When intermetallic W3Ni2Ir2 (Cmmm) is calculated with r²SCAN, the elastic stiffness C44 is 81.5 GPa, the elastic stiffness C55 is 177 GPa and the elastic stiffness C66 is 178 GPa. When Rh3As13 (R-3) (no spin) is calculated with r2SCAN+rVV10, the heat of formation is -0.27 eV per atom. We ran r²SCAN on AlNOSr (Pca21) (for T = 300 K) and found that its phonon thermal conductivity is 3.6 W/(m K), its lattice thermal conductivity κ_pure of isotopically pure material is 3.7 W/(m K), its phonon thermal conductivity κ_ph in grains of size 100 nm is 2.8 W/(m K), its lattice thermal diffusivity α_L is 1.7 mm²/s, its constant-volume heat capacity is 2.17 MJ/(m³ K) and its specific-heat-weighted anharmonic phonon linewidth in percent of frequency is 2.9. When PbS3 (P21/m) is calculated with r2SCAN+rVV10, the K/μ is 1.60, the longitudinal wave speed c_L is 2.74 km/s, the transverse acoustic velocity is 1.60 km/s, the v_m is 1.77 km/s, the T_D is 180 K and the κ_min is 0.38 W/(m K). We ran PET-OMAD-S (machine-learned potential) on Ga2In2PSb3 (P3m1) (+1.6% [0001] uniaxial strain) (remark: without LO-TO splitting) and found that its highest optical phonon frequency at Γ is 296 1/cm. When intermetallic ScNi4Zn (F-43m) is calculated with MS2, the D(E) averaged from about 0.4 eV below to about 0.4 eV above E_F is 0.657 states/eV per atom. We ran PET-OMat-S (machine-learned potential) on intermetallic Ce2PdIn8 (P4/mmm) (P = 4 GPa) and found that its average volume per atom is 23.6 A^3/atom. We ran r²SCAN on intermetallic Sc2Co2Cu (P4/mbm) and found that its volumetric mass density is 5.83 g/cc. We ran r2SCAN with HSE06 band edges on arsenic substituting for selenium in niobium palladium selenide Nb2Pd3Se8 (Pbam) (on the 4g position, fractional coordinates 0.03, 0.84, 0) and found that its unpaired electron count at charge 0 is 1 and its unpaired electron count at charge -1 is 0.00. When a sulfur self-interstitial in magnesium mercury sulfide MgHg2S3 (Imm2) is calculated with HSE06 (remark: further charges may be stable), the transition level (+2/+4) above E_v is 0.05 eV, the transition level (+2/+4) below E_c is 1.49 eV, the transition level (0/+2) above E_v is 0.55 eV and the transition level (0/+2) below E_c is 0.99 eV. When intermetallic HfZrFeIr (F-43m) is calculated with r²SCAN, the site-resolved magnetic moment (Hf) is -0.23 μ_B, the site-resolved magnetic moment (Zr) is -0.25 μ_B, the site-resolved magnetic moment (Fe) is 1.87 μ_B and the site-resolved magnetic moment (Ir) is 0.18 μ_B. When the rubidium silver chloride Rb4Ag3Cl10 (I4/mmm) is calculated with r2SCAN+rVV10, the Rb 4p orbital occupancy per atom is 6.0, the barycentre of the filled part of the Rb 4p band referenced to the Fermi energy is -9.52 eV, the Ag 4d orbital occupancy per atom is 9.5, the barycentre of the filled part of the Ag 4d band referenced to the Fermi energy is -3.62 eV, the Cl 3p orbital occupancy per atom is 5.6 and the barycentre of the filled part of the Cl 3p band referenced to the Fermi energy is -2.32 eV. We ran HSE06+SOC on holes in the valence band of zirconium thallium carbide MAX phase and found that its Seebeck coefficient at 300 K and a carrier concentration of 1e+21 cm⁻³ is 5 uV/K. We ran r²SCAN on AsLaNRu (P4/nmm) and found that its average Bader charge of La is 1.80 e, its average Bader charge of Ru is -0.32 e, its average Bader charge of As is 0.19 e and its average Bader charge of N is -1.66 e. We ran r²SCAN on intermetallic YPd (Pnma) (elements: metals) (remark: another defect is cheaper) and found that its lowest formation energy of an A_B + B_A antisite defect pair is 4.68 eV. We ran r2SCAN+rVV10 on Ba2MgSbAs (Cmc21) and found that its electron density-of-states effective mass is 0.47 m0, its effective conduction band density of states (300 K) is 8.2e+18 cm^-3, its energy difference between the first and second conduction bands is 0.86 eV, its effective hole mass is 0.67 m0, its valence-band density-of-states effective mass is 0.67 m0 and its effective density of states in the valence band at 300 K is 1.4e+19 cm^-3.